First-principles data

According to DFT (r2SCAN), Zn2GaAl3 (space group P63/mmc) has a Zn 3d orbital occupancy per atom of 9.9, a mean energy of the filled zinc 3d states measured from the Fermi level of -7.97 eV, a Ga 4s orbital occupancy per atom of 1.2, a mean energy of the filled gallium 4s states measured from the Fermi level of -5.58 eV, a Ga 4p orbital occupancy per atom of 2.0 and a mean energy of the filled gallium 4p states measured from the Fermi level of -4.72 eV. At the DFT (r2SCAN) level, WPbBa2O6 (space group No. 12) shows a conduction-band effective mass at 9° from the normal to the (001) plane of 0.56 m_e, an electron effective mass along b of 0.72 m_e and an electron effective mass along a direction 9° from [100] of 0.86 m_e. At the DFT (r2SCAN) level, ZnPd2Ca (space group No. 166) shows an unscreened free-carrier plasma energy ħω_p of 5.87 eV, a smallest principal value of unscreened ħω_p of 4.47 eV, a lowest plasmon energy ħω_pl of 7.12 eV, a negative of the ratio of the real to the imaginary part of the permittivity at 633 nm of 0.33, a solar absorptance of an opaque sample of 36 % and a luminous transmittance T_lum for a 10 nm thin film of 44 %. At the DFT (r2SCAN) level, GaCo2O6 (space group No. 136) shows a mass density of 5.77 g/cm³, a decomposition energy ΔEd (compound minus competing phases) of 127 meV per atom, a cohesive energy Ec of 4.46 eV per atom and an electronic DOS g(EF) of 0.30 per eV per atom.